Q: What does r2SCAN+SOC give for Zr2GaC (#160)?
A: The conventional cell volume (hexagonal axes, 12 atoms) is 204.4 Å³ and the volume per atom is 17.04 Å³.

Q: What does PBEsol give for BaYNO (Pca21)?
A: The conventional cell volume (16 atoms) is 326.1 Å³ and the volume per atom is 20.38 Å³.

Task: estimate the SevenNet-l3i5 (machine-learned potential) result for Zr3VSi4C8 (P1).
Answer: conventional cell volume 200.8 Å³ and number of formula units Z 1

Task: estimate the r2SCAN result for Tl2PbTeBr2 (I4/mmm).
Answer: conventional cell volume 437.6 Å³ and number of atoms in the cell 12